DFT results

Compound	Space group	Theory	Remark	Result
Au2NiSn	P4/mmm	LDA	-	cell volume V (4 atoms) 66.35 Å³
CaMg3La2	P4/mmm	MACE-MPA-0 (machine-learned potential)	-	cell volume V (6 atoms) 187.6 Å³
NbPdZn2	P4/mmm	PBEsol	doubtful: it relaxed to a cell whose proportions differ from the given one's by over 8%	cell volume V 58.67 Å³; number of atoms in the cell 4; volume per atom 14.67 Å³
ZnGa2AsP2H3Se	Cmc2_1	HSE06	-	cell volume V (40 atoms) 739.2 Å³
YRu3Si2	P6/mmm	PBEsol	-	cell volume V (Z = 1) 94.20 Å³
Cd4FeOSe4	I-4	r²SCAN	-	cell volume V (Z = 2) 491.6 Å³
Ta2CrWN2	P4mm	MACE-MPA-0 (machine-learned potential)	-	cell volume V (6 atoms) 70.41 Å³
InGaN2	R3m	PBEsol	-	cell volume V (hexagonal axes, 12 atoms) 160.9 Å³
AlB2	P6/mmm	PET-OMAD-S (machine-learned potential)	-	cell volume V (Z = 1) 25.37 Å³; volume per atom 8.455 Å³
VWPd4	P4/mmm	PET-OMat-S (machine-learned potential)	-	cell volume V 89.91 Å³; number of atoms in the cell 6; volume per atom 14.99 Å³
CoO2	I-42d	r2SCAN+U	-	cell volume V (12 atoms) 228.7 Å³
CrGa	I-4m2	SevenNet-0 (machine-learned potential)	-	cell volume V 238.0 Å³; number of formula units Z 8; volume per atom 14.87 Å³